Computed values

formula; symmetry; method; result
HfPd5Si; P4/mmm, #123; DFT (r2SCAN); "rms displacement along one axis at 0 K (Hf) 0.030 Å; rms displacement along one axis at 0 K (Pd) 0.034 Å; rms displacement along one axis at 0 K (Si) 0.047 Å"
U2Np3O10; P-1; hybrid DFT (HSE06); "sizes of the largest moments within atomic spheres (Np) 2.67 μB; sizes of the largest moments within atomic spheres (U) 1.70 μB"